First-principles data

We ran r2SCAN+rVV10 on Cl8H2KRu (P-1) and found that its Neel temperature is 39 K, its mean field temperature is 65 K, its Curie Weiss temperature is -65 K, its magnon bandwidth is 11 meV, its fastest magnon speed is 8.4 km/s and its slowest magnon speed is 3.0 km/s. When CoNaO4P (P2_1/c) is calculated with r2SCAN+U, the Neel temperature is 7.2 K, the mean field temperature is 15 K, the Curie Weiss temperature is -17 K, the magnon bandwidth is 2.6 meV, the fastest magnon speed is 1.6 km/s and the slowest magnon speed is 0.22 km/s.